Within r2SCAN+rVV10, Bi₃SbAs₄ (Pm3̄m) (remark: metallic, and in good metals electrons carry most of the heat) is found to have a ratio of bulk to shear moduli (K/G) of 1.66, a P-wave velocity VP of 3.95 km s⁻¹, a shear-wave speed cs of 2.29 km s⁻¹, a mean sound velocity vm of 2.54 km s⁻¹, a Debye temperature θD of 255 K and an amorphous limit of the lattice thermal conductivity of 0.54 W/m·K.
Within SCAN+rVV10, CuSn (P6/mmm) (remark: doubtful) is found to have a density of states within about 0.2 eV of the Fermi energy of 0.393 states/eV per atom.
Within DFT-HSE06, P2TeS8 (C2/m) is found to have an optical dielectric constant of 7.04, a refraction index of 2.65, a linear birefringence of 1.353, a reflectivity below the band gap of 0.205 and an electronic polarisability of 46.2 Å³ per formula unit.
Within DFT-r2SCAN, MgAl₂GeN₄ (I4̄2m) is found to have a shear elastic modulus of 109 GPa and a tensile modulus of 275 GPa.